formula	symmetry	theory	result
orthorhombic CsCuUTe₃	Cmcm, orthorhombic	r2SCAN+rVV10	shear modulus G 15.4 GPa; E 38.6 GPa; ν 0.25; volumetric mass density 6.52 g/cm^3; B 24.0 GPa; A^U 1.1
orthorhombic Ca₂GaAlO₅	Ima2, orthorhombic	r²SCAN	root-mean-square displacement of Ca along one axis at 298 K 0.076 Å; root-mean-square displacement of Ga along one axis at 298 K 0.066 Å; root-mean-square displacement of Al along one axis at 298 K 0.072 Å; root-mean-square displacement of O along one axis at 298 K 0.078 Å